Computed values

Mn-Fe-Pd compound MnFe3Pd in I4mm
functional: GGA-PBEsol
spin polarisation near the Fermi level: -2.96 %
largest spin moment on one atom: 3.181 μB

pyrite-type lead dioxide
functional: GGA-PBEsol
longitudinal speed of sound in a polycrystal: 4.747 km/s
transverse speed of sound in a polycrystal: 2.415 km/s
elastic Debye temperature: 343.1 K

AlAs2GaN4 in I-4
functional: WC
density of states within about 0.2 eV of the Fermi level: 0.238 states/eV per atom

Ta-Rh compound TaRh in Pm-3m
functional: DFT-LDA
density of states within about 0.2 eV of the Fermi level: 1.383 states/eV per atom
mean Fermi velocity: 4.502 10⁵ m/s

P4/mbm V3B2(100) deposited on P6_3mc ZnO(10-10)
functional: r2SCAN+rVV10
remark: this method failed a lab check: work of separation
work of separation: 2.88 J/m²

D022 TaNi3
functional: r2SCAN meta-GGA
formation energy: -0.34 eV/atom

BiTeO4 in C2
functional: r2SCAN meta-GGA
nearest neighbours (Te–O): 1.89 Å
nearest neighbours (Bi–O): 2.18 Å

CuAlS2 in Pna21, (010) surface
functional: r2SCAN+rVV10
surface energy: 0.75 J/m2

Rh3In2Sn2 in R-3m
functional: r2SCAN meta-GGA
calculated band gap: 0.00 eV

RbKUS4 (rubidium potassium uranium sulfide) in Cmcm
functional: r2SCAN+SOC
valence spin splitting: 0.00 meV
valence spin splitting coefficient α: 0.00 eV Å
conduction spin splitting: 0.00 meV
conduction spin splitting coefficient α: 0.00 eV Å

GeMoO4 in I41md
functional: r2SCAN+U
magnetisation: 0.37 T

Pr(HPO3)(H2PO2)·2H2O in P212121, (001) surface, ending in H over H and H, from the bulk band edges
functional: r2SCAN+rVV10
remark: 4f levels left out
surface electron affinity: 0.59 eV

Cd3Be2S4Te in R3m
functional: PET-OMat-S+D3(BJ) (machine-learned potential)
lowest optical phonon at the zone centre (negative if imaginary): 23.27 cm⁻¹

Fm-3m Al(111) deposited on R-3m GeSb2Te4(0001)
functional: r2SCAN+rVV10
shortest distance across: 2.86 Å
interface dipole: -0.265 eV

ScInO2 (scandium indium oxide) in R-3m, (0001) slab
functional: r2SCAN meta-GGA
surface energy: 0.40 J/m2

KCdAuS2 (potassium cadmium gold sulfide) in P2/c
functional: r2SCAN+rVV10
volume: 25.3 Å³/atom

Ba-Cu-Zn compound BaCu3Zn2 in Cmcm
functional: r2SCAN meta-GGA
permittivity at 633 nm (ε1): -12
permittivity at 633 nm (ε2): 16

K2TlBiF6 (potassium thallium bismuth fluoride) in R3
functional: r2SCAN shifted to the HSE06 gap+SOC
refractive index at long wavelengths: 1.64
electronic permittivity: 2.67
refractive index at 589 nm: 1.67
birefringence at long wavelengths: 0.010
birefringence at 589 nm: 0.011
Abbe number: 28

MgHgSe2 in Pmn21, electrons
functional: HSE06+SOC
Seebeck coefficient at 600 K (doping 1e+18 per cm³): -334 μV/K
Seebeck coefficient at 600 K (doping 1e+19 per cm³): -155 μV/K
Seebeck coefficient at 600 K (doping 1e+20 per cm³): -48 μV/K

CoIr in Cm
functional: r2SCAN meta-GGA
volume: 12.8 Å³/atom

Sc11Nb3O24 (scandium niobium oxide) in P1
functional: r2SCAN meta-GGA
energy above hull: 8 meV/atom
cohesive energy: 7.08 eV/atom
density: 4.45 g/cm³

In2Al3P4Sb in R3m, +1% (11-20) biaxial strain
functional: HSE06 hybrid DFT
lowest optical phonon at the zone centre (negative if imaginary): 44.57 cm⁻¹

BaAgMgF7 in P21/c
functional: HSE06 hybrid DFT
calculated least direct gap: 2.90 eV

Cd3Sc2Ge3O12 in Ia-3d
functional: r2SCAN meta-GGA
density: 5.73 g/cm³
energy above competing phases: -22 meV/atom
cohesive energy: 5.08 eV/atom

Cd2ZnTe3 in Cc, Co on Zn's site
functional: r2SCAN+rVV10 with HSE06 band edges
transition level above valence band (0/-1): 1.44 eV
transition level below conduction band (0/-1): 0.32 eV

clinopyroxene CaMgGe2O6, evaluated at temperature T = 300 K
functional: r2SCAN meta-GGA
lattice thermal conductivity (a): 5.3 W/(m K)
lattice thermal conductivity (b): 4.5 W/(m K)
lattice thermal conductivity (c): 7.1 W/(m K)

Y-Hf-Ru compound Y4HfRu in P4/mmm, at the lattice parameters of Sc4HfRu
functional: HSE06 hybrid DFT
calculated band gap: 0.00 eV

Ge/Hg0.125Zn0.875S0.0625Se0.9375 on GaAs(110)
functional: HSE06+SOC
hole barrier from the first layer into the second: 1.291 eV
calculated first layer's gap: 0.711 eV
calculated second layer's gap: 1.884 eV

LaLuO3 (lanthanum lutetium oxide) in R-3c
functional: r2SCAN meta-GGA
hole mass (in the ab plane): 1.5 m_e
hole mass (along c): 0.91 m_e

Cs3LiU2Se6 in C2/m
functional: r2SCAN+rVV10
site moments (U): 2.05 μB

In3GaPAs3 in P3m1, +1.5% (0001) biaxial strain
functional: HSE06 hybrid DFT
calculated band gap: 0.49 eV

K4RhSbCl12 in P4/mmm
functional: HSE06 hybrid DFT
calculated band gap: 1.34 eV